Calculated properties

r2SCAN+SOC predicts that tetragonal Ta4Nb4NiPd3 (I4mm) has a volume of the conventional unit cell of 397.4 Å³, a number of atoms in the cell of 24 and a volume per atom of 16.56 Å³.

r2SCAN predicts that tetragonal Sr2CdH4F2 (I4/mmm) has a volume of the conventional unit cell (Z = 2) of 241.7 Å³.

rigid-ion Morse (force field) predicts that tetragonal TiSnO4 (I-4m2) has a unit-cell volume of 147.8 Å³ and a number of formula units Z of 2.

LDA predicts that tetragonal CsNaPo (P4/nmm) has a unit-cell volume (6 atoms) of 236.3 Å³.

r2SCAN gives Ag3SO4F (P-43m) a cell volume of 124.6 Å³ and a number of atoms in the cell of 9.

PET-OMat-S (machine-learned potential) predicts that orthorhombic Fe3Ga2Si4 (Cmcm) has a volume of the unit cell (36 atoms) of 454.1 Å³ and a volume per atom of 12.61 Å³.

r2SCAN gives cubic TiRuAl2 (F-43m) a conventional cell volume of 229.0 Å³ and a number of atoms in the cell of 16.

PET-OMAD-S+D3(BJ) (machine-learned potential) predicts that orthorhombic Ga2Al3P2As3 (Imm2) has a cell volume of 423.4 Å³ and a number of formula units Z of 2.